Computed values

crystal	symmetry	method	result
silver cobalt ruthenium fluoride AgCoRuF₆	P3̄1c, trigonal	HSE06	largest unsigned sphere-projected magnetic moment among cobalt sites 2.67 μB; largest unsigned sphere-projected magnetic moment among ruthenium sites 0.67 μB
barium titanium oxide Ba₂Ti₂O₅	Pmmm, orthorhombic	HSE06	largest unsigned sphere-projected magnetic moment among titanium sites 0.15 μB